DFT results

- brownmillerite La2Co2O5: r2SCAN+U one-dimensional r.m.s. amplitude of vibration of lanthanum atoms at 0 K 0.037 Å, one-dimensional r.m.s. amplitude of vibration of cobalt atoms at 0 K 0.042 Å, one-dimensional r.m.s. amplitude of vibration of oxygen atoms at 0 K 0.062 Å
- BaCdP2O7 [P-1]: DFT (r2SCAN) one-dimensional r.m.s. amplitude of vibration of barium atoms at 0 K 0.039 Å, one-dimensional r.m.s. amplitude of vibration of cadmium atoms at 0 K 0.042 Å, one-dimensional r.m.s. amplitude of vibration of phosphorus atoms at 0 K 0.042 Å, one-dimensional r.m.s. amplitude of vibration of oxygen atoms at 0 K 0.060 Å
- NH4CsF2 [Pnma]: DFT (r2SCAN) one-dimensional r.m.s. amplitude of vibration of cesium atoms at 0 K 0.051 Å, one-dimensional r.m.s. amplitude of vibration of nitrogen atoms at 0 K 0.078 Å, one-dimensional r.m.s. amplitude of vibration of hydrogen atoms at 0 K 0.136 Å, one-dimensional r.m.s. amplitude of vibration of fluorine atoms at 0 K 0.085 Å
- spinel Ni2GeO4: r2SCAN+U one-dimensional r.m.s. amplitude of vibration of nickel atoms at 0 K 0.038 Å, one-dimensional r.m.s. amplitude of vibration of germanium atoms at 0 K 0.033 Å, one-dimensional r.m.s. amplitude of vibration of oxygen atoms at 0 K 0.051 Å
- Sr2CoTaO6 [Fm-3m]: r2SCAN+U one-dimensional r.m.s. amplitude of vibration of strontium atoms at 0 K 0.039 Å, one-dimensional r.m.s. amplitude of vibration of cobalt atoms at 0 K 0.032 Å, one-dimensional r.m.s. amplitude of vibration of tantalum atoms at 0 K 0.025 Å, one-dimensional r.m.s. amplitude of vibration of oxygen atoms at 0 K 0.057 Å
- Mn3TiO8 [P63mc]: r2SCAN+U one-dimensional r.m.s. amplitude of vibration of manganese atoms at 0 K 0.035 Å, one-dimensional r.m.s. amplitude of vibration of titanium atoms at 0 K 0.039 Å, one-dimensional r.m.s. amplitude of vibration of oxygen atoms at 0 K 0.051 Å
- NaPr(SeO4)2 [P-1]: DFT (r2SCAN) one-dimensional r.m.s. amplitude of vibration of sodium atoms at 0 K 0.079 Å, one-dimensional r.m.s. amplitude of vibration of praseodymium atoms at 0 K 0.034 Å, one-dimensional r.m.s. amplitude of vibration of selenium atoms at 0 K 0.038 Å, one-dimensional r.m.s. amplitude of vibration of oxygen atoms at 0 K 0.065 Å
- BiSc6O12 [R-3]: DFT (r2SCAN) one-dimensional r.m.s. amplitude of vibration of bismuth atoms at 0 K 0.027 Å, one-dimensional r.m.s. amplitude of vibration of scandium atoms at 0 K 0.044 Å, one-dimensional r.m.s. amplitude of vibration of oxygen atoms at 0 K 0.058 Å
- half-Heusler ScNiBi: DFT (r2SCAN) one-dimensional r.m.s. amplitude of vibration of scandium atoms at 0 K 0.045 Å, one-dimensional r.m.s. amplitude of vibration of nickel atoms at 0 K 0.042 Å, one-dimensional r.m.s. amplitude of vibration of bismuth atoms at 0 K 0.030 Å
- LaZnInS3 [Pnma]: DFT (r2SCAN) one-dimensional r.m.s. amplitude of vibration of lanthanum atoms at 0 K 0.038 Å, one-dimensional r.m.s. amplitude of vibration of zinc atoms at 0 K 0.050 Å, one-dimensional r.m.s. amplitude of vibration of indium atoms at 0 K 0.056 Å, one-dimensional r.m.s. amplitude of vibration of sulfur atoms at 0 K 0.055 Å
- T′-phase Nd2CuO4: DFT (r2SCAN) one-dimensional r.m.s. amplitude of vibration of neodymium atoms at 0 K 0.031 Å, one-dimensional r.m.s. amplitude of vibration of copper atoms at 0 K 0.039 Å, one-dimensional r.m.s. amplitude of vibration of oxygen atoms at 0 K 0.057 Å
- anti-post-perovskite V3PN: DFT (r2SCAN) one-dimensional r.m.s. amplitude of vibration of vanadium atoms at 0 K 0.040 Å, one-dimensional r.m.s. amplitude of vibration of phosphorus atoms at 0 K 0.043 Å, one-dimensional r.m.s. amplitude of vibration of nitrogen atoms at 0 K 0.050 Å